Computed values

formula, space group, case, theory, diffusion barrier of interstitial copper along the most favourable path [eV]
gadolinium stannate, No. 227, "ion: Cu, by: interstitial, directions: 1", "r2SCAN (on a learned potential's structures, which DFT didn't relax again where its forces were small, with any size correction from that potential's own relaxations)", 1.51